Sr2FeTaO6 (P4/mmm) was studied in PBEsol, where its unit cell volume (Z = 1) equals 123.5 Å³.

Within Stillinger-Weber (force field), HgZn3S2Te2 (P3m1) is found to have a unit cell volume of 406.1 Å³ and a number of atoms in the cell of 16.

Ni5GaAs (P4/mmm) was studied in PBEsol, where its conventional cell volume equals 82.84 Å³ and its number of atoms in the cell equals 7.

NbMoN2 (P-6m2) was studied in r²SCAN, where its volume of the unit cell (Z = 1) equals 41.85 Å³.

TbRh2Ge2 (I4/mmm) was studied in MACE-MPA-0 (machine-learned potential), where its cell volume V (Z = 2) equals 177.9 Å³.

SnS2 (Fm-3m) was studied in r²SCAN, where its volume of the unit cell (12 atoms) equals 266.0 Å³.

Within r²SCAN, Zn4P2Se (P42/nmc) is found to have a unit cell volume (14 atoms) of 272.3 Å³.

Within rVV10, Sn2PtSe6 (C2/m) is found to have a unit cell volume (Z = 2) of 452.1 Å³ and a volume per atom of 25.12 Å³.

Zr3Pt3Al2Ga (Amm2) was studied in PET-OMAD-S (machine-learned potential), where its cell volume V equals 312.7 Å³ and its number of atoms in the cell equals 18.

Within r²SCAN+rVV10, CuZn2AlTe4 (I-4) is found to have a unit cell volume (Z = 2) of 441.0 Å³ and a volume per atom of 27.56 Å³.

Sc5MoTcC7 (Amm2) was studied in r²SCAN, where its cell volume V (28 atoms) equals 346.4 Å³.

Within r²SCAN, Y4PdAu3 (Pmm2) is found to have a unit cell volume (8 atoms) of 187.7 Å³ and a volume per atom of 23.46 Å³.